DFT results

With a search for surface states (r²SCAN), we obtain for ZrMo2O8 (C2/c) (remark: may differ on a face or cut of like energy) a calculated reach of empty surface states into the gap of 0.00 eV, a calculated reach of filled surface states into the gap of 0.12 eV and a calculated part of the gap that surface states fill of 0.12 eV. With a search for surface states (r²SCAN+rVV10), we obtain for defect chalcopyrite zinc aluminum telluride (remark: may differ on a face or cut of like energy) a calculated reach of empty surface states into the gap of 0.00 eV, a calculated reach of filled surface states into the gap of 0.58 eV and a calculated part of the gap that surface states fill of 0.58 eV.